Computed values

1. tetragonal B3N2P (I-4m2): GW (G₀W₀@PBEsol) computed min. direct gap 2.534 eV